HSEsol predicts that Fr2AgGaF6 (space group Fm-3m) has a cell volume V of 688.0 Å³ and a number of atoms in the cell of 40.
N12 gives Cu4SnGeS6 (space group Cm) a conventional cell volume of 451.8 Å³ and a number of formula units Z of 2.